BaAl2TiO6 in I-42m
functional: rigid-ion Morse (force field)
cell volume: 222.6 Å³
number of atoms in the cell: 20

Th3P4-type U$_{3}$As$_{4}$ in I$\bar{4}$3d, No. 220
functional: r²SCAN+rVV10
unit cell volume: 628.3 Å³
number of atoms in the cell: 28

Ca2BrCl3 in R-3m
functional: r²SCAN+rVV10
cell volume (hexagonal axes): 1034 Å³
number of formula units Z: 6

InAlSb2 in Pmm2
functional: r²SCAN
unit cell volume: 386.8 Å³
number of formula units Z: 3

KSrZrNbO$_{6}$ in P4/nmm, No. 129
functional: PBEsol
unit cell volume (20 atoms): 268.7 Å³
volume per atom: 13.44 Å³

cadmium chromium sulfide CdCrS$_{2}$ in R3m, No. 160
functional: PBEsol
unit cell volume (hexagonal axes): 266.0 Å³
number of atoms in the cell: 12

cobalt antimonide Co$_{2}$Sb in P4/nmm, No. 129
functional: PBEsol
volume of the conventional unit cell (6 atoms): 82.78 Å³
volume per atom: 13.80 Å³

Pb$_{4}$SnS$_{4}$Se in R3m, No. 160
functional: PBE
unit cell volume (hexagonal axes): 817.3 Å³
number of atoms in the cell: 30
volume per atom: 27.24 Å³

titanium tin carbide Ti$_{4}$Sn$_{2}$C in I4/mmm, No. 139
functional: r²SCAN
unit cell volume: 243.3 Å³
number of formula units Z: 2
volume per atom: 17.38 Å³

palladium hafnium germanide Pd$_{2}$HfGe$_{2}$ in I4/mmm, No. 139
functional: HSE12s
volume of the conventional unit cell (Z = 2): 167.0 Å³

UAl2C2 in P-3m1
functional: r²SCAN
cell volume: 64.10 Å³
number of formula units Z: 1
volume per atom: 12.82 Å³

Fe$_{3}$Zn intermetallic in Pm$\bar{3}$m, No. 221
functional: HISS
conventional cell volume (4 atoms): 52.13 Å³